Computed values

Crystal & Symmetry & Functional & Remark & Result \\
\hline
Tl$_2$PdF$_6$ & Fm-3m, No. 225 & SevenNet-l3i5 (machine-learned potential) & - & cell volume (36 atoms) 645.0 Å³ \\
bismuth selenoiodide & R3m, No. 160 & HSE06+D3 & - & cell volume (hexagonal axes) 296.3 Å³; number of atoms in the cell 9; volume per atom 32.92 Å³ \\
PdSeS & P2$_1$3, No. 198 & DFT (PBEsol) & - & cell volume (Z = 4) 216.6 Å³; volume per atom 18.05 Å³ \\
Tl$_2$LaBa & Fm-3m, No. 225 & DFT (PBE) & - & cell volume 567.8 Å³; number of formula units Z 4 \\
C2INO & P-1 & HSE06+D3 & - & cell volume (Z = 2) 229.8 Å³ \\
yttrium dicarbide & C2/m, No. 12 & SG4 & - & cell volume (12 atoms) 153.5 Å³ \\
RuV$_2$ & P4/mmm, No. 123 & hybrid DFT (HSE06) & - & cell volume (Z = 2) 78.04 Å³; volume per atom 13.01 Å³ \\
In$_2$AsSb & I-42d, No. 122 & MACE-MPA-0 (machine-learned potential) & - & cell volume 525.4 Å³; number of formula units Z 4 \\
alpha-Zn$_2$BaAs$_2$ & - & hybrid DFT (HSE06) & - & cell volume 465.8 Å³; number of formula units Z 4 \\
TaHfSi & P4/nmm, No. 129 & DFT (r2SCAN) & - & cell volume 106.2 Å³; number of atoms in the cell 6 \\
Th2Co2In & Immm & DFT (r2SCAN) & - & cell volume 217.7 Å³; number of formula units Z 2 \\
YNiSe & Amm2, No. 38 & rVV10 & - & cell volume (Z = 2) 112.8 Å³ \\
MgRb$_2$Cl$_2$I$_2$ & I4/mmm, No. 139 & DFT (PBEsol) & - & cell volume 462.9 Å³; number of formula units Z 2 \\
InCoKCl$_6$ & C2, No. 5 & r2SCAN+U+rVV10 & - & cell volume 484.7 Å³; number of formula units Z 2; volume per atom 26.93 Å³ \\
FeAuBi4 & P2/m & SevenNet-l3i5 (machine-learned potential) & - & cell volume (Z = 1) 155.6 Å³ \\
SnSbSe$_2$F & P2$_1$/m, No. 11 & HSE06+D3 & - & cell volume 242.2 Å³; number of formula units Z 2 \\
CrGaGeS$_5$ & Pmn2$_1$, No. 31 & r2SCAN+rVV10 & - & cell volume (Z = 8) 1396 Å³ \\
IrRh$_4$Ni & C2/c, No. 15 & DFT (r2SCAN) & - & cell volume (24 atoms) 322.3 Å³ \\
lanthanum sulfide chloride & Pnma, No. 62 & HISS+SOC & - & cell volume (12 atoms) 284.6 Å³; volume per atom 23.72 Å³ \\
Ir$_6$Sc$_{17}$AsO$_{36}$ & P1, No. 1 & r2SCANh & - & cell volume 701.4 Å³; number of formula units Z 1 \\
CaCsP & P4/nmm, No. 129 & DFT (r2SCAN) & - & cell volume (6 atoms) 210.1 Å³; volume per atom 35.02 Å³ \\
AlSH & P1, No. 1 & optB88-vdW & doubtful: the cell isn't fully relaxed & cell volume 113.9 Å³; number of atoms in the cell 6 \\
Al$_2$Ga$_2$Zn$_{11}$HgS$_{16}$Cl$_4$ & P-4, No. 81 & r2SCAN+rVV10 & - & cell volume 758.2 Å³; number of atoms in the cell 36 \\
YLuO$_4$ & Cm, No. 8 & DFT (PBEsol) & - & cell volume 147.6 Å³; number of atoms in the cell 12 \\
Ca3FeRuSe8 & R3m & DFT (r2SCAN) & - & cell volume (hexagonal axes, Z = 3) 999.2 Å³; volume per atom 25.62 Å³ \\
CaBaAs$_2$ & P-6m2, No. 187 & HSE12 & - & cell volume 125.3 Å³; number of formula units Z 1 \\
YBCO (YBa2Cu3O7) & - & DFT (PBEsol) & - & cell volume (Z = 1) 170.0 Å³; volume per atom 13.08 Å³ \\
NbTa$_2$V$_3$C$_6$ & P4mm, No. 99 & OFR2 & - & cell volume (Z = 1) 122.1 Å³ \\
Tm3Co2Ni2C7 & Cmcm & DFT (PBE) & - & cell volume 556.6 Å³; number of formula units Z 4 \\
HfGe$_2$SiO$_8$ & Pm, No. 6 & MACE-MPA-0 (machine-learned potential) & - & cell volume (12 atoms) 119.4 Å³ \\
Rh$_4$RuFeTi$_6$ & I4/mmm, No. 139 & DFT (PBEsol) & - & cell volume 337.7 Å³; number of formula units Z 2 \\
HfZrTiSiSe8 & I-4 & DFT (r2SCAN) & - & cell volume 542.3 Å³; number of formula units Z 2; volume per atom 22.60 Å³ \\